Simulation summary

AgAuZn₁₄ (space group Amm2, #38) was studied in r²SCAN, where its reflectivity at 450 nm equals 85 %, its reflectivity at 550 nm equals 81 %, its reflectivity at 633 nm equals 80 % and its reflectivity at 650 nm equals 80 %.